Computed values

CsCO (I4/mmm)
functional: DFT-PBEsol
conventional cell volume (12 atoms): 249.9 Å³
volume per atom: 20.82 Å³

LaCsSe2 (R-3m)
functional: SCAN+rVV10
cell volume V (hexagonal axes): 430.2 Å³
number of atoms in the cell: 12

Rb2MnBr6 (Fm-3m)
functional: DFT (r2SCAN)
cell volume (36 atoms): 1143 Å³

Ca2Cu3 intermetallic (P-3m1)
functional: r²SCAN+SOC
conventional cell volume: 118.3 Å³
number of atoms in the cell: 5

BaZr2N3 (barium zirconium nitride) (P-3m1)
functional: DFT (r2SCAN)
cell volume V: 87.36 Å³
number of atoms in the cell: 6

Ti2RuRh intermetallic (Fm-3m)
functional: SG4
unit cell volume: 228.4 Å³
number of atoms in the cell: 16
volume per atom: 14.27 Å³

LaSrSb2As2 (Amm2)
functional: DFT (r2SCAN)
conventional cell volume (Z = 2): 342.9 Å³

AgIr5S8 (silver iridium sulfide) (F-43m)
functional: DFT (r2SCAN)
unit-cell volume (Z = 4): 998.5 Å³